Computed values

With HSE, we obtain for WTeO6 (R-3) (remark: doubtful: it includes the strain energy of another functional's geometry) an energy of mixing from TeO3 and WO3 in the R-3c structure of 1.128 meV/atom.